Simulation summary

triclinic Ca₂V₂O₇ (#2) / HSE06 / lattice thermal conductivity in its best direction at 300 K by the Boltzmann equation in HSE06 3.41 W/(m K)
rhombohedral FeCrO₃ (#161), temperature: 300 / HSE06 (remark: without scattering by spins) / lattice thermal conductivity in its best direction at 300 K by the Boltzmann equation in HSE06 21.82 W/(m K) / mean lattice thermal conductivity with one isotope of each element at 300 K by the Boltzmann equation in HSE06 20.60 W/(m K) / lattice thermal conductivity along a at 300 K by the Boltzmann equation in HSE06 19.86 W/(m K) / lattice thermal conductivity along b at 300 K by the Boltzmann equation in HSE06 19.86 W/(m K) / lattice thermal conductivity along c at 300 K by the Boltzmann equation in HSE06 21.82 W/(m K)
delafossite LaCuO₂ (#166) / HSE06 / lattice thermal conductivity in its best direction at 300 K by the Boltzmann equation in HSE06 24.28 W/(m K)
cubic MgHfF₆ (#225) / HSE06 / lattice thermal conductivity in its best direction at 300 K by the Boltzmann equation in HSE06 3.75 W/(m K)
monoclinic BiP₅ (#4), temperature: 300 / HSE06 / lattice thermal conductivity in its best direction at 300 K by the Boltzmann equation in HSE06 4.10 W/(m K) / mean lattice thermal conductivity with one isotope of each element at 300 K by the Boltzmann equation in HSE06 3.00 W/(m K) / share of the heat-carrying phonons' scattering that is by four-phonon collisions at 300 K by the Boltzmann equation in HSE06 8.0 % / free path beyond which half of the heat is carried at 300 K by the Boltzmann equation in HSE06 45.9 nm / lattice thermal conductivity along a at 300 K by the Boltzmann equation in HSE06 2.09 W/(m K) / lattice thermal conductivity along b at 300 K by the Boltzmann equation in HSE06 4.10 W/(m K)
monoclinic SrMg₂Ga₂N₄ (#8) / HSE06 / lattice thermal conductivity in its best direction at 300 K by the Boltzmann equation in HSE06 13.13 W/(m K)
monoclinic NaCaTiTaO₆ (#7) / HSE06 / lattice thermal conductivity in its best direction at 300 K by the Boltzmann equation in HSE06 3.16 W/(m K)
orthorhombic AgAlSe₂ (#33), temperature: 300 / HSE06 / lattice thermal conductivity in its best direction at 300 K by the Boltzmann equation in HSE06 1.11 W/(m K) / mean lattice thermal conductivity with one isotope of each element at 300 K by the Boltzmann equation in HSE06 1.00 W/(m K) / share of the heat-carrying phonons' scattering that is by four-phonon collisions at 300 K by the Boltzmann equation in HSE06 23.1 % / free path beyond which half of the heat is carried at 300 K by the Boltzmann equation in HSE06 50.7 nm / lattice thermal conductivity along a at 300 K by the Boltzmann equation in HSE06 0.83 W/(m K) / lattice thermal conductivity along b at 300 K by the Boltzmann equation in HSE06 1.04 W/(m K)